Computed values

[r2SCAN + SOC] spinel LiFeCr4O8: magnetocrystalline anisotropy energy = -0.065 meV per magnetic atom, net spin magnetization = 0.08 T [measured: Li0.5Fe0.5Cr2O4 (alloy, spinel, F-43m): saturation moment per atom = 0.0143 μB (0 K)]
[r2SCAN + SOC] Mn5NiRh4 [P4/mmm]: magnetocrystalline anisotropy energy = 0.019 meV per magnetic atom, dimensionless magnetic hardness (κ) = 0.22, net spin magnetization = 1.85 T